First-principles data

Compound; Symmetry; Case; Theory; Remark; Result
Hg3SSe2; P3m1, #156; ε = -2.4% along [11-20], all other strain components zero; PBE0; -; "energy relative to the unstrained cell 4.407 meV/atom; uniaxial stress, positive in tension -2.044 GPa"
AgAlSe2; P3m1, #156; uniaxial [1-100] strain of +1%; MACE-MPA-0 (machine-learned potential); -; "energy relative to the unstrained cell 0.283 meV/atom; uniaxial stress, positive in tension 0.414 GPa"
Cd2SeTe; R3m, #160; uniaxial [0001] strain of -1%; PBEsol; -; "energy relative to the unstrained cell 0.539 meV/atom; uniaxial stress, positive in tension -0.535 GPa"
In5P4Sb; Imm2; -3.6% biaxial strain in the (100) plane; r²SCAN+D3(BJ)-ATM+SOC; -; "energy relative to the unstrained cell 28.04 meV/atom; mean in-plane stress, positive in tension -4.649 GPa"
NbP2; C2/m, #12; biaxially strained by +1% in the (001) plane; r²SCAN+D3(BJ)-ATM; -; "energy relative to the unstrained cell 3.104 meV/atom; mean in-plane stress, positive in tension 3.014 GPa"
Al3As2In4P5; R3m, #160; uniaxial [11-20] strain of +3%; PBEsol; -; "energy relative to the unstrained cell 6.043 meV/atom; uniaxial stress, positive in tension 2.685 GPa"
YAu2GaAl; P4/nmm; -1.6% biaxial strain in the (001) plane; PET-MAD-S 1.6 (machine-learned potential); -; "energy relative to the unstrained cell 3.424 meV/atom; mean in-plane stress, positive in tension -1.778 GPa"
SrMg2H6; P-31m; -0.75% biaxial strain in the (11-20) plane; optPBE-vdW; -; "energy relative to the unstrained cell 0.406 meV/atom; mean in-plane stress, positive in tension -0.519 GPa"
AgIn9Ni5; P31m, #157; biaxially strained by -1% in the (0001) plane; PBEsol; doubtful; energy relative to the unstrained cell 2.306 meV/atom
Mo7Ti; P4/mmm, #123; biaxially strained by -3% in the (001) plane; HISS; -; "energy relative to the unstrained cell 52.01 meV/atom; mean in-plane stress, positive in tension -18.57 GPa"
GeSi; P-4m2, #115; biaxially strained by +0.5% in the (100) plane; GFN1-xTB (tight binding); -; "energy relative to the unstrained cell 0.528 meV/atom; mean in-plane stress, positive in tension 0.727 GPa"
HgS2Zn; Pna21, #33; biaxially strained by -1% in the (001) plane; PET-MAD-S 1.6 (machine-learned potential); -; "energy relative to the unstrained cell 1.569 meV/atom; mean in-plane stress, positive in tension -1.131 GPa"
ClPrS; P4/nmm, #129; [110]–[001] shear strain: +3.6%; MACE-MPA-0+D3(BJ) (machine-learned potential); -; "energy relative to the unstrained cell 3.054 meV/atom; shear stress 1.200 GPa"
γ-InSe; R3m; +2.4% biaxial strain in the (0001) plane; r²SCAN+D3(BJ); -; "energy relative to the unstrained cell 8.430 meV/atom; mean in-plane stress, positive in tension 1.866 GPa"
C40 CrSi2; P6222, #180; biaxially strained by -0.75% in the (0001) plane; PBEsol; -; "energy relative to the unstrained cell 1.900 meV/atom; mean in-plane stress, positive in tension -3.530 GPa"
MgSe3TeZn3; Amm2, #38; biaxially strained by -3% in the (001) plane; PET-OMAD-S (machine-learned potential); -; "energy relative to the unstrained cell 8.958 meV/atom; mean in-plane stress, positive in tension -1.994 GPa"
MgO2Zn; Cmmm, #65; biaxially strained by +0.5% in the (001) plane; rigid-ion Morse (force field); -; "energy relative to the unstrained cell 0.179 meV/atom; mean in-plane stress, positive in tension 0.483 GPa"
C6Si3Ta2Ti; P3m1, #156; [0001]–[11-20] shear strain: +3.6%; MACE-MPA-0 (machine-learned potential); -; "energy relative to the unstrained cell 2.579 meV/atom; shear stress 1.886 GPa"
Co2ILiO6; R3, #146; (10-10)-plane biaxial strain: +1.5%, cell clamped out of plane; PBEsol; doubtful: two programs disagree under PBEsol; energy relative to the unstrained cell 3.762 meV/atom
AcCuOTe; P4/nmm; +2% biaxial strain in the (001) plane; r2SCAN; -; "energy relative to the unstrained cell 6.285 meV/atom; mean in-plane stress, positive in tension 2.261 GPa"
87R-SiC; R3m; +2.4% biaxial strain in the (0001) plane; PBEsol; -; "energy relative to the unstrained cell 21.00 meV/atom; mean in-plane stress, positive in tension 12.94 GPa"
Co2Fe7; P-3m1, #164; biaxially strained by +0.5% in the (0001) plane; PET-OMat-S (machine-learned potential); -; "energy relative to the unstrained cell 0.630 meV/atom; mean in-plane stress, positive in tension 1.785 GPa"
monoclinic Mo2O8Zr; C2/c, #15; uniaxial [001] strain of -0.75%; PBEsol; -; "energy relative to the unstrained cell 0.343 meV/atom; uniaxial stress, positive in tension -1.141 GPa"
CdMg3S2Te3Zn; Cm, #8; biaxially strained by -0.8% in the (001) plane; PBEsol+D3; -; "energy relative to the unstrained cell 0.532 meV/atom; mean in-plane stress, positive in tension -0.432 GPa"